{"formula": "Mn(OH)Br", "sg": "C2/m", "xc": "DFT-HSE06", "sizes of the largest moments within atomic spheres (Mn) [μB]": 4.22}
{"formula": "Al5SiSr5", "sg": "P-6m2, #187", "xc": "DFT-r2SCAN", "wavelength (dip in reflectance) [nm]": 400, "reflectance (dip in reflectance) [%]": 49}